DFT results

Q: What does r²SCAN give for C14 Laves phase MgZn2?
A: The temperature derivative of thermal pressure in the a direction at room temperature is 4.6 MPa/K, the thermal pressure slope ∂Pth/∂T along b at room temperature is 4.6 MPa/K and the temperature derivative of thermal pressure in the c direction at room temperature is 4.6 MPa/K.